* In1 Nb6 Pt1 (#200): DFT-r2SCAN volume of the conventional unit cell 143.4 Å³, number of formula units Z 1
* As1 Ga5 In1 Sb5 (#8): DFT-r2SCAN unit cell volume 690.5 Å³, number of atoms in the cell 24
* Ni1 P1 Pd1 (#189): r2SCAN+rVV10 cell volume (Z = 3) 111.1 Å³
* LiGaO2 (Pmc21): DFT-r2SCAN unit cell volume (8 atoms) 84.96 Å³
* Cd1 Nb6 Pt1 (#200): DFT-r2SCAN volume of the unit cell (Z = 1) 142.4 Å³, volume per atom 17.80 Å³
* Ge5 Si3 (#156): DFT-PBE cell volume 180.0 Å³, number of formula units Z 1
* Ge1 O5 Sr3 (#130): DFT-r2SCAN cell volume V (Z = 4) 556.2 Å³
* As3 Mg8 Se7 Zr2 (#160): DFT (LDA) conventional cell volume (hexagonal axes) 1174 Å³, number of atoms in the cell 60